Simulation summary

* SbB<sub>7</sub>N<sub>8</sub> (P-6m2): PBE+D3(BJ) unit cell volume (Z = 1) 171.3 Å³
* WPt<sub>5</sub> (Cmmm): PET-OMat-S (machine-learned potential) unit cell volume (Z = 2) 187.6 Å³
* InGa2AlAs4 (P-4m2): SCAN unit cell volume (8 atoms) 192.7 Å³
* GaSeI (Pmn21): HSE06+D3 unit cell volume 176.7 Å³, number of formula units Z 2
* Zr2S5 (P21/m): r²SCAN+rVV10 unit cell volume 306.6 Å³, number of atoms in the cell 14
* MgZn<sub>6</sub>Ga<sub>12</sub> (R-3): r2SCAN unit cell volume (hexagonal axes) 1015 Å³, number of atoms in the cell 57
* Rh2MnIn (Fm-3m): r2SCAN unit cell volume 244.3 Å³, number of formula units Z 4, volume per atom 15.27 Å³
* Ge<sub>4</sub>Sn<sub>2</sub>SeTe<sub>5</sub> (P3m1): r2SCAN unit cell volume (Z = 1) 346.7 Å³, volume per atom 28.89 Å³
* CrTiTaN<sub>3</sub> (P3m1): PBE (remark: doubtful) unit cell volume 115.4 Å³, number of formula units Z 2
* TlNbOF4 (C2): PBEsol unit cell volume 285.7 Å³, number of atoms in the cell 14, volume per atom 20.41 Å³
* SrPbCdO2Br2 (Cm): vdW-DF-C09 unit cell volume (Z = 2) 311.6 Å³
* FeAgCu2 (I-4m2): LDA unit cell volume (8 atoms) 98.65 Å³
* SrIrO<sub>3</sub> (Pnma): r2SCAN unit cell volume (Z = 4) 272.4 Å³
* zinc-blende nickel mononitride: r2SCAN unit cell volume (Z = 4) 78.61 Å³
* Sc<sub>6</sub>Zr<sub>2</sub>HC<sub>6</sub>O (Fm-3m): PBEsol unit cell volume 780.2 Å³, number of formula units Z 4
* Pb3S2Se (P4/mmm): SevenNet-l3i5 (machine-learned potential) unit cell volume 337.2 Å³, number of atoms in the cell 12
* Pt<sub>2</sub>GaI<sub>5</sub>Cl<sub>2</sub> (I4<sub>1</sub>): r²SCAN+D4 unit cell volume 1464 Å³, number of formula units Z 4
* CuFeF<sub>6</sub> (P4<sub>2</sub>nm): r2SCAN unit cell volume (16 atoms) 190.7 Å³
* Sr<sub>2</sub>CaPdAl<sub>3</sub>Ge<sub>2</sub> (Amm2): r2SCAN unit cell volume (18 atoms) 399.5 Å³
* Cd3SnS2Te2 (Pmm2): PET-OMat-S (machine-learned potential) unit cell volume (Z = 1) 205.9 Å³, volume per atom 25.73 Å³
* simple cubic bismuth (Pm-3m): optB88-vdW unit cell volume (1 atom) 35.64 Å³
* Zr<sub>3</sub>PtNiZnAl<sub>3</sub> (P-6): r2SCAN unit cell volume (9 atoms) 152.8 Å³, volume per atom 16.98 Å³
* InTe (Fm-3m): PBEsol unit cell volume 233.9 Å³, number of atoms in the cell 8
* GaGeSb<sub>2</sub> (R-3m): LDA unit cell volume (hexagonal axes, 12 atoms) 274.8 Å³, volume per atom 22.90 Å³